Calculated properties

Crystal, Symmetry, Functional, Remark, Mixing energy relative to Ta2Nb2Mn and Ta2Nb2Fe in the I4/mmm structure [meV/atom]
FeMnNb4Ta4, Cmmm, r²SCAN, "doubtful: the cells may be in different spin or electronic states, so their differences needn't come from the stated change", 20.98